Computed values

Within HSE06 + SOC, valence-band holes in Ga7Pd3 in Im-3m, cubic is found to have a peak thermoelectric power factor per relaxation time at 300 K of 0.30 ×10¹⁰ W/(m K² s), a peak thermoelectric power factor per relaxation time at 600 K of 0.19 ×10¹⁰ W/(m K² s) and a peak thermoelectric power factor per relaxation time at 900 K of 0.83 ×10¹⁰ W/(m K² s).
Within r2SCAN + SOC, valence-band holes in Sn2Pt2NbSc in Pmn2_1, orthorhombic (remark: The undoped crystal's own electrons and holes change the coefficient by 10 μV/K or more up to 10¹⁸ per cm³ at 600 K and up to 10¹⁹ at 900 K, and the second set's often at heavier doping and lower temperature too. Those values, of which some even have their sign reversed, hang on the gap, and on giving electrons and holes the same relaxation time. HSE06 gives these bands a gap of 0.88 eV) is found to have a peak thermoelectric power factor per relaxation time at 300 K of 6.6 ×10¹⁰ W/(m K² s), a peak thermoelectric power factor per relaxation time at 600 K of 12 ×10¹⁰ W/(m K² s) and a peak thermoelectric power factor per relaxation time at 900 K of 18 ×10¹⁰ W/(m K² s).
Within r2SCAN + SOC, n-type conduction in CaSrO2 in R-3m, rhombohedral is found to have a peak thermoelectric power factor per relaxation time at 300 K of 11 ×10¹⁰ W/(m K² s), a peak thermoelectric power factor per relaxation time at 600 K of 31 ×10¹⁰ W/(m K² s) and a peak thermoelectric power factor per relaxation time at 900 K of 56 ×10¹⁰ W/(m K² s).
Valence-band holes in BaTeS2 in Imm2, orthorhombic was studied in r2SCAN + SOC (remark: The undoped crystal's own electrons and holes change the coefficient by 10 μV/K or more up to 10¹⁸ per cm³ at 900 K, and the second set's often at heavier doping and lower temperature too. Those values hang on the gap, and on giving electrons and holes the same relaxation time. r2SCAN usually makes a gap too narrow. HSE06 gives these bands a gap of 1.64 eV), where its peak thermoelectric power factor per relaxation time at 300 K equals 3.9 ×10¹⁰ W/(m K² s), its peak thermoelectric power factor per relaxation time at 600 K equals 12 ×10¹⁰ W/(m K² s) and its peak thermoelectric power factor per relaxation time at 900 K equals 23 ×10¹⁰ W/(m K² s).
Within HSE06 + SOC, n-type conduction in Sc2MgO4 in Fd-3m, cubic is found to have a peak thermoelectric power factor per relaxation time at 300 K of 7.8 ×10¹⁰ W/(m K² s), a peak thermoelectric power factor per relaxation time at 600 K of 22 ×10¹⁰ W/(m K² s) and a peak thermoelectric power factor per relaxation time at 900 K of 40 ×10¹⁰ W/(m K² s).
N-type conduction in SnZn2S4 in I-42m, tetragonal was studied in r2SCAN + SOC, where its maximum S²σ/τ at 300 K for abs(S) ≥ 100 μV/K equals 2.1 ×10¹⁰ W/(m K² s), its maximum S²σ/τ at 600 K for abs(S) ≥ 100 μV/K equals 5.5 ×10¹⁰ W/(m K² s) and its maximum S²σ/τ at 900 K for abs(S) ≥ 100 μV/K equals 20 ×10¹⁰ W/(m K² s).
Valence-band holes in Cs3B12H12Cl in R-3m, rhombohedral was studied in r2SCAN + SOC, where its peak thermoelectric power factor per relaxation time at 300 K equals 17 ×10¹⁰ W/(m K² s), its peak thermoelectric power factor per relaxation time at 600 K equals 20 ×10¹⁰ W/(m K² s) and its peak thermoelectric power factor per relaxation time at 900 K equals 19 ×10¹⁰ W/(m K² s).
Within HSE06 + SOC, holes in MgZnTe2 in P3m1 is found to have a peak thermoelectric power factor per relaxation time at 300 K of 5.6 ×10¹⁰ W/(m K² s), a peak thermoelectric power factor per relaxation time at 600 K of 16 ×10¹⁰ W/(m K² s) and a peak thermoelectric power factor per relaxation time at 900 K of 28 ×10¹⁰ W/(m K² s).